First-principles data

PET-OMAD-S (machine-learned potential) predicts that Zr4Se3S (space group No. 107) has a volume of the unit cell of 307.3 Å³ and a number of formula units Z of 2.